formula & symmetry & system & functional & result \\
\hline
Cu3AgPb2Te6 & P1 & -1.5% uniaxial strain along [001] & HSE06 hybrid DFT & density of states within about 0.4 eV of the Fermi level 0.185 states/eV per atom; energy relative to the unstrained cell 1.056 meV/atom; uniaxial stress, positive in tension -0.720 GPa \\
CrPt5 & Pm & - & MS-PBEl & density of states within about 0.4 eV of the Fermi level 1.115 states/eV per atom; largest spin moment on one atom 2.847 μB \\